compound  symmetry  method  result
orthorhombic Hf$_{3}$PdPt$_{2}$In$_{2}$Al  Amm2, orthorhombic  DFT-r2SCAN  interband ε$_{2}$ at 0.5 eV 7.9; interband ε$_{2}$ at 0.75 eV 15; interband ε$_{2}$ at 1 eV 29; interband ε$_{2}$ at 1.25 eV 28; interband ε$_{2}$ at 1.5 eV 22; interband ε$_{2}$ at 2 eV 27
211 MAX phase Nb$_{2}$AlC  -  DFT-r2SCAN  interband ε$_{2}$ at 0.5 eV 23; interband ε$_{2}$ at 0.75 eV 21; interband ε$_{2}$ at 1 eV 20; interband ε$_{2}$ at 1.25 eV 19; interband ε$_{2}$ at 1.5 eV 19; interband ε$_{2}$ at 2 eV 16
orthorhombic Sc$_{5}$TiIr$_{6}$  Immm, orthorhombic  DFT-r2SCAN  interband ε$_{2}$ at 3 eV 12; interband ε$_{2}$ at 5 eV 17
CeCo2Ge2  I4/mmm  DFT-r2SCAN  interband ε$_{2}$ at 0.5 eV 40; interband ε$_{2}$ at 0.75 eV 37; interband ε$_{2}$ at 1 eV 30; interband ε$_{2}$ at 1.25 eV 17; interband ε$_{2}$ at 1.5 eV 17; interband ε$_{2}$ at 2 eV 13
monoclinic LaMg$_{3}$Ni$_{2}$  C2/m, monoclinic  DFT-r2SCAN  interband ε$_{2}$ at 0.5 eV 113; interband ε$_{2}$ at 0.75 eV 62; interband ε$_{2}$ at 1 eV 44; interband ε$_{2}$ at 1.25 eV 27; interband ε$_{2}$ at 1.5 eV 21; interband ε$_{2}$ at 2 eV 20
orthorhombic Ag$_{2}$SbBr$_{6}$  Pnnm, orthorhombic  r2SCAN+rVV10  interband ε$_{2}$ at 0.5 eV 13; interband ε$_{2}$ at 0.75 eV 3.7; interband ε$_{2}$ at 1 eV 5.1; interband ε$_{2}$ at 1.25 eV 2.5; interband ε$_{2}$ at 1.5 eV 1.5; interband ε$_{2}$ at 2 eV 1.2
Y6MgIn5  Cmmm  DFT-r2SCAN  interband ε$_{2}$ at 3 eV 11; interband ε$_{2}$ at 5 eV 5.0
monoclinic Y$_{6}$GeSi$_{2}$Te$_{3}$  C2/m, monoclinic  r2SCAN+rVV10  interband ε$_{2}$ at 3 eV 8.8; interband ε$_{2}$ at 5 eV 11
rhombohedral HfTi$_{2}$C$_{2}$  R$\bar{3}$m, rhombohedral  DFT-r2SCAN  interband ε$_{2}$ at 3 eV 14; interband ε$_{2}$ at 5 eV 9.8
monoclinic Cu$_{3}$Au$_{2}$Ga$_{2}$  C2/m, monoclinic  DFT-r2SCAN  interband ε$_{2}$ at 3 eV 10; interband ε$_{2}$ at 5 eV 5.6
cubic ScZr$_{3}$N  Pm$\bar{3}$m, cubic  DFT-r2SCAN  interband ε$_{2}$ at 0.5 eV 69; interband ε$_{2}$ at 0.75 eV 46; interband ε$_{2}$ at 1 eV 28; interband ε$_{2}$ at 1.25 eV 21; interband ε$_{2}$ at 1.5 eV 22; interband ε$_{2}$ at 2 eV 15
MgRuSi2  Cmcm  DFT-r2SCAN  interband ε$_{2}$ at 0.5 eV 23; interband ε$_{2}$ at 0.75 eV 46; interband ε$_{2}$ at 1 eV 28; interband ε$_{2}$ at 1.25 eV 14; interband ε$_{2}$ at 1.5 eV 12; interband ε$_{2}$ at 2 eV 14